{"formula": "(methylamino)silane at 300 °C", "xc": "B3LYP-D3(BJ) saddle energies with OrbMol vibrations in transition-state theory and a hole-coating simulation", "log10 of the exposure that coats the hole, in Pa·s": 4.93}